First-principles data

At the a fit to the RPA's screening (on r2SCAN's bands) level, tetragonal InTlTe<sub>2</sub> shows a range-separation parameter μ of 1.16 Å⁻¹.